Computed values

Q: What does AFQMC on cohesion (against r²SCAN) give for BaTeO4 (space group C2/c)?
A: The auxiliary-field quantum Monte Carlo correction to the cohesive energy is -0.06 eV atom⁻¹.

Task: estimate the AFQMC on cohesion (against r²SCAN) result for CsSbBr<sub>6</sub> (space group R-3).
Answer: auxiliary-field quantum Monte Carlo correction to the cohesive energy 0.09 eV atom⁻¹

Q: What does AFQMC on cohesion (against r²SCAN) give for perovskite cesium calcium hydride (space group Pm-3m)?
A: The auxiliary-field quantum Monte Carlo correction to the cohesive energy is -0.01 eV atom⁻¹.